DFT results

| compound | space group | functional | remark | result |
|---|---|---|---|---|
| Si3Sb4 | P6_3/m | PET-OMat-S (machine-learned potential) | - | conventional cell volume (14 atoms) 461.6 Å³ |
| Pb7S5SeTe | R3m | DFT (PBEsol) | - | conventional cell volume (hexagonal axes) 1137 Å³; number of atoms in the cell 42; volume per atom 27.07 Å³ |
| In2PtAg | P4/mmm | WC | doubtful: it relaxed to a cell whose proportions differ from the given one's by over 8% | conventional cell volume (4 atoms) 74.64 Å³ |
| CdTe5 | P2/m | AM05 | - | conventional cell volume (Z = 1) 183.2 Å³ |
| Ba3Lu4O9 | C2/m | hybrid DFT (HSE06) | - | conventional cell volume (32 atoms) 508.8 Å³; volume per atom 15.90 Å³ |
| Cu2In3Al | R3m | DFT (r2SCAN) | - | conventional cell volume (hexagonal axes, 18 atoms) 350.5 Å³ |
| WCrNi6 | Pmm2 | PET-OMat-S (machine-learned potential) | - | conventional cell volume 91.42 Å³; number of formula units Z 1; volume per atom 11.43 Å³ |
| L10 PdZn | - | DFT (PBE) | - | conventional cell volume (2 atoms) 28.92 Å³ |
| SrPdO3 | P6_3mc | PBEsol+U | - | conventional cell volume 136.3 Å³; number of formula units Z 2 |
| Cd2Zn2SeTe3 | Pmm2 | DFT (r2SCAN) | - | conventional cell volume 241.4 Å³; number of atoms in the cell 8 |
| Ni2GeO4 | Fd-3m | DFT (r2SCAN) | - | conventional cell volume (Z = 8) 555.8 Å³ |
| InAsSe3 | C2/m | r2SCAN+rVV10 | - | conventional cell volume (20 atoms) 498.4 Å³ |
| In2GaPAs2 | Cm | DFT-LDA | - | conventional cell volume 297.5 Å³; number of atoms in the cell 12 |
| Ba2V2Ni2AsP3 | C2 | PET-OMat-S (machine-learned potential) | - | conventional cell volume 400.7 Å³; number of formula units Z 2 |
| AuAg2In | P3m1 | DFT (r2SCAN) | - | conventional cell volume (4 atoms) 75.04 Å³; volume per atom 18.76 Å³ |
| Pu(BH4)2 | R-3m | DFT (r2SCAN) | - | conventional cell volume (hexagonal axes) 277.2 Å³; number of atoms in the cell 33 |
| barium iron molybdate | P4/mmm | PET-OMat-S (machine-learned potential) | - | conventional cell volume 136.8 Å³; number of formula units Z 1 |
| AsGa3N4 | Pmm2 | PET-OMat-S (machine-learned potential) | - | conventional cell volume (8 atoms) 102.4 Å³; volume per atom 12.79 Å³ |
| Rb3MgH5 | I4/mcm | DFT (r2SCAN) | - | conventional cell volume 764.3 Å³; number of formula units Z 4 |
| Zr2Cd | I4/mmm | TPSS | - | conventional cell volume 131.5 Å³; number of formula units Z 2; volume per atom 21.91 Å³ |
| SrFe2OSe2 | Pmmn | DFT (r2SCAN) | - | conventional cell volume 246.6 Å³; number of formula units Z 2; volume per atom 20.55 Å³ |
| Ti2CuGe | P4/mmm | HSEsol | - | conventional cell volume (4 atoms) 57.33 Å³ |
| InGa2Al2As5 | I-4m2 | SevenNet-l3i5 (machine-learned potential) | - | conventional cell volume (20 atoms) 498.7 Å³ |
| CoPtCu5 | Cm | DFT (PBEsol) | - | conventional cell volume (Z = 2) 166.0 Å³ |
| double perovskite Ba2ScSbO6 | - | DFT (PBEsol) | - | conventional cell volume (40 atoms) 549.8 Å³ |
| Sr2CdWO6 | R-3 | r2SCAN+rVV10 | - | conventional cell volume (hexagonal axes, 30 atoms) 406.2 Å³ |
| NaSr2NbS6 | Fm-3m | DFT (PBEsol) | - | conventional cell volume (40 atoms) 936.8 Å³ |
| K2AgBr3 | Pnma | r2SCAN+rVV10 | - | conventional cell volume (Z = 4) 743.8 Å³ |
| Hf2CrZn | P4/mmm | MACE-MPA-0 (machine-learned potential) | - | conventional cell volume (Z = 1) 70.25 Å³ |
| calcium borohydride | P4_12_12 | hybrid DFT (HSE06) | - | conventional cell volume 528.4 Å³; number of formula units Z 4; volume per atom 12.01 Å³ |
| ZrTaMo | Cmmm | EAM (force field) | - | conventional cell volume 220.0 Å³; number of atoms in the cell 12 |
| CrAsSiO | P4/nmm | DFT (PBEsol) | - | conventional cell volume 138.0 Å³; number of formula units Z 2 |